With DFT-r2SCAN, we obtain for Ir$_2$VTaO$_8$ in Immm a density of states N(E) averaged over approximately E$_F$ ± 0.4 eV of 0.308 states/eV per atom, a spin polarization near the Fermi level of 25.90 % and a max. atomic spin moment m$_s$ of 1.074 Bohr magnetons.

Calculations on PdNiF$_{10}$ in P-1 with TM yield a density of states N(E) averaged over approximately E$_F$ ± 0.4 eV of 0.724 states/eV per atom, a spin polarization near the Fermi level of -53.71 % and a max. atomic spin moment m$_s$ of 1.237 Bohr magnetons.

With r2SCAN+SOC, we obtain for Fr2KCdF6 in I4/m a density of states N(E) averaged over approximately E$_F$ ± 0.4 eV of 0.636 states/eV per atom.

With TM, we obtain for a Ti-for-Hf substitution in IrCr$_3$Hf$_2$ in P6$_3$/mmc (25% Ti) a density of states N(E) averaged over approximately E$_F$ ± 0.4 eV of 0.952 states/eV per atom.

With DFT (LDA), we obtain for In$_3$B$_2$P$_2$As$_3$ in Cm a density of states N(E) averaged over approximately E$_F$ ± 0.4 eV of 0.070 states/eV per atom.

With MS-B86bl, we obtain for a neutral Au-on-Ga antisite (4-fold site) in CaAuZnGa2 in Imm2 (25-atom cell) a density of states N(E) averaged over approximately E$_F$ ± 0.4 eV of 0.386 states/eV per atom.

With r2SCAN+SOC, we obtain for Al$_4$CuRuW$_2$ in Pmm2 a density of states N(E) averaged over approximately E$_F$ ± 0.4 eV of 0.489 states/eV per atom.

With DFT-r2SCAN, we obtain for Co$_4$Zr$_3$Ge$_4$ in Immm a density of states N(E) averaged over approximately E$_F$ ± 0.4 eV of 0.679 states/eV per atom.

With DFT (LDA), we obtain for a Pt-for-Co substitution (next to 6 Sc and 3 Zn) in ZnCoSc in P31m (1 in 9) a density of states N(E) averaged over approximately E$_F$ ± 0.4 eV of 0.759 states/eV per atom.

With PBEsol+SOC, we obtain for CsCl-type RhMn (spins up-up-down) a density of states N(E) averaged over approximately E$_F$ ± 0.4 eV of 0.985 states/eV per atom, a max. atomic spin moment m$_s$ of 3.452 Bohr magnetons, a largest magnitude of the atomic orbital moment μ$_L$ of 0.025 Bohr magnetons and an energy relative to the ferromagnetically initialized state of 2.451 meV per Mn atom. Experiment gives RhMn (tetragonal CuAu (L1_0) type, P4/mmm) an ordered moment of 2.3 μB (for Mn, 77 K, neutron diffraction).

With revTPSS, we obtain for TaCoNi in Imma a density of states N(E) averaged over approximately E$_F$ ± 0.4 eV of 1.184 states/eV per atom.

Calculations on a Ni-for-Zn substitution in Ga$_3$Zn$_3$Hf in R-3m (16.7% Ni) with HSEsol yield a density of states N(E) averaged over approximately E$_F$ ± 0.4 eV of 0.357 states/eV per atom.

With DFT-PBEsol, we obtain for a Ga-for-Si substitution (site 1 of 4) in TiW$_2$HfSi$_4$ in Pm (1 in 16) a density of states N(E) averaged over approximately E$_F$ ± 0.4 eV of 0.505 states/eV per atom.

With MS2, we obtain for Bi$_2$PtSc$_6$ in P31m a density of states N(E) averaged over approximately E$_F$ ± 0.4 eV of 1.136 states/eV per atom.

Calculations on AlMnGe in Pmmn (spins up-down-up-down) with HISS yield a density of states N(E) averaged over approximately E$_F$ ± 0.4 eV of 0.298 states/eV per atom and a max. atomic spin moment m$_s$ of 3.589 Bohr magnetons. As measured, AlMnGe (Cu2Sb type, P4/nmm) has an ordered moment of 1.7 μB (for Mn, M(I) site).

With DFT-PBEsol, we obtain for Ca substituting for Mg in MgGa5 in R32 (12.5% Ca) a density of states N(E) averaged over approximately E$_F$ ± 0.4 eV of 0.366 states/eV per atom.

Calculations on Co$_6$SrS$_8$ in R-3 with DFT-PBEsol (remark: doubtful: the average over energy may be far from the value at the Fermi level itself, and can even change the other way) yield a density of states N(E) averaged over approximately E$_F$ ± 0.4 eV of 0.599 states/eV per atom.

Calculations on a Co-for-Cu substitution in Cu$_2$La$_2$O$_5$ in Pbam (1 in 8) with DFT-PBEsol yield a density of states N(E) averaged over approximately E$_F$ ± 0.4 eV of 0.309 states/eV per atom, a spin polarization near the Fermi level of -22.78 %, a net spin magnetisation per cell of 0.865 Bohr magnetons and a max. atomic spin moment m$_s$ of 0.742 Bohr magnetons.

Calculations on LaMn3O4 in Pm-3n with DFT-PBEsol yield a density of states N(E) averaged over approximately E$_F$ ± 0.4 eV of 0.647 states/eV per atom, a spin polarization near the Fermi level of -32.28 %, a polycrystalline shear modulus in the Voigt-Reuss-Hill approximation of 66.30 GPa, a VRH Young's modulus of 167.1 GPa, an elastic stiffness constant C$_{11}$ of 171.6 GPa and an elastic stiffness constant C$_{12}$ of 88.20 GPa.

With DFT-r2SCAN, we obtain for CoNi2Cu3Al6 in Cmmm a density of states N(E) averaged over approximately E$_F$ ± 0.4 eV of 0.273 states/eV per atom, a spin polarization near the Fermi level of -10.85 % and a max. atomic spin moment m$_s$ of 0.894 Bohr magnetons.

Calculations on cubic Ti$_2$C with DFT (LDA) yield a density of states N(E) averaged over approximately E$_F$ ± 0.4 eV of 0.536 states/eV per atom.

Calculations on HfZr7C4As in R3m with DFT-r2SCAN yield a density of states N(E) averaged over approximately E$_F$ ± 0.4 eV of 0.373 states/eV per atom, a polycrystalline shear modulus in the Voigt-Reuss-Hill approximation of 82.61 GPa, a VRH Young's modulus of 204.4 GPa, an elastic stiffness constant C$_{11}$ of 303.0 GPa, an elastic stiffness constant C$_{12}$ of 71.27 GPa and an elastic stiffness constant C$_{13}$ of 66.04 GPa.

Calculations on Ir$_8$Mo$_{23}$La in I-4m2 with DFT-r2SCAN (remark: doubtful: the cell's symmetry or starting geometry may have kept it from a lower structure) yield a density of states N(E) averaged over approximately E$_F$ ± 0.4 eV of 1.072 states/eV per atom.

With GAM, we obtain for a neutral Pd-site vacancy (site 1 of 3) in Pd$_4$MgCa$_2$Sb$_3$ in P-4m2 (30-atom cell) a density of states N(E) averaged over approximately E$_F$ ± 0.4 eV of 0.497 states/eV per atom.